First-principles data

| crystal | functional | remark | result |
|---|---|---|---|
| Ag(001) on Ta-ended TaN(0001) (ε-TaN type) | r2SCAN+rVV10 | - | work of separation 3.51 J/m²; work of adhesion (at most twice the metal's surface energy) 2.59 J/m²; contact angle 0 degrees; spacing 2.18 Å |
| tetragonal CuAlS2(101) with a hexagonal Ti(0001) overlayer | r2SCAN+rVV10 | this method failed a lab check: work of separation | work of separation 2.51 J/m² |
| Au(111) on Nb-ended aluminium diboride-type NbB2(0001) | r2SCAN+rVV10 | - | work of separation 4.00 J/m²; work of adhesion (at most twice the metal's surface energy) 2.45 J/m²; contact angle 0 degrees; spacing 2.21 Å |
| Fm-3m Ir(111) on Pnma Sr2Ge(010) | r2SCAN+rVV10 | this method failed a lab check: work of separation | work of separation 2.83 J/m² |
| cubic PbS(100) with a tetragonal W5Si3(100) overlayer | r2SCAN+rVV10 | this method failed a lab check: work of separation | work of separation 1.68 J/m² |
| hexagonal WSe2(0001) with an orthorhombic CsS(010) overlayer, lattice match 2 | r2SCAN+rVV10 | - | work of separation 0.267 J/m²; shortest distance across 3.08 Å; interface dipole -0.388 eV |
| Ta(110) on TiO2(101) (anatase type) | r2SCAN+rVV10 | this method failed a lab check: a work of adhesion's change between two substrates | work of separation 2.22 J/m²; work of adhesion (at most twice the metal's surface energy) 2.22 J/m²; contact angle 103 degrees |
| P-3m1 HfS2(0001) on Fm-3m K2SnCl6(111) | r2SCAN+rVV10 | - | work of separation 0.254 J/m²; shortest distance across 3.58 Å; interface dipole -0.0264 eV |
| F-43m CdTe(110) on I-42d CuInS2(110) | r2SCAN+rVV10 | - | work of separation 0.40 J/m²; shortest distance across 2.59 Å; interface dipole -0.52 eV |
| Im-3m W(100) on Pnma PdGe(111), fit 3 | r2SCAN+rVV10 | - | work of separation 4.42 J/m²; shortest distance across 2.49 Å |
| orthorhombic LaYO3(100) with an antiperovskite Ti3InN(110) overlayer | r2SCAN+rVV10 | this method failed a lab check: work of separation | work of separation 2.32 J/m² |
| orthorhombic Ag2GeS3(100) with a tetragonal SnO2(110) overlayer | r2SCAN+rVV10 | - | work of separation 0.43 J/m²; shortest distance across 2.42 Å; interface dipole 0.33 eV |
| cubic LaAlO3(110) with an orthorhombic InS(100) overlayer | r2SCAN+rVV10 | - | work of separation 0.66 J/m²; shortest distance across 2.10 Å; interface dipole 0.52 eV |
| P42/mnm MoO2(100) on Pbcn V2C(010) | r2SCAN+rVV10 | - | work of separation 3.60 J/m²; shortest distance across 1.79 Å; contact potential 2.50 eV |
| Nb(110) on scheelite-type LiYF4(112) | r2SCAN+rVV10 | this method failed a lab check: a work of adhesion's change between two substrates | work of separation 0.81 J/m²; work of adhesion (at most twice the metal's surface energy) 0.81 J/m²; contact angle 132 degrees |
| trigonal CaI2(0001) with a hexagonal MoS2(0001) overlayer | r2SCAN+rVV10 | - | work of separation 0.204 J/m²; shortest distance across 3.66 Å; interface dipole 0.137 eV |
| cubic KBr(100) with a tetragonal ZnGeP2(100) overlayer, lattice match 2 | r2SCAN+rVV10 | - | work of separation 0.171 J/m²; shortest distance across 3.29 Å; interface dipole 0.376 eV |
| I41/amd YSi2(001) on Fdd2 Sr3As4(110) | r2SCAN+rVV10 | this method failed a lab check: work of separation | work of separation 1.03 J/m² |
| orthorhombic Sr3GeO(100) with a cubic Ge(110) overlayer | r2SCAN+rVV10 | - | work of separation 1.62 J/m²; shortest distance across 2.34 Å; interface dipole 2.58 eV |
| tetragonal BaTiO3(100) with a cubic NbRuSb(100) overlayer | r2SCAN+rVV10 | - | work of separation 1.56 J/m²; shortest distance across 1.94 Å; interface dipole -0.09 eV |
| Pt(111) on matlockite-type LaOBr(001) | r2SCAN+rVV10 | this method failed a lab check: a work of adhesion's change between two substrates | work of separation 0.53 J/m²; work of adhesion (at most twice the metal's surface energy) 0.53 J/m²; contact angle 138 degrees |
| Pbam Ti9Se2(010) on Im-3m Ta(110) | r2SCAN+rVV10 | - | work of separation 3.21 J/m²; shortest distance across 2.56 Å; contact potential -0.98 eV |
| Al3Sc(111) on B-ended TiB2(0001) (aluminium diboride structure) | r2SCAN+rVV10 | - | work of separation 3.70 J/m²; work of adhesion (at most twice the metal's surface energy) 3.00 J/m²; contact angle 0 degrees; spacing 1.94 Å |
| cubic SnF3(110) with a cubic CsF(100) overlayer, lattice match 3 | r2SCAN+rVV10 | - | work of separation 0.403 J/m²; shortest distance across 2.15 Å; interface dipole -2.16 eV |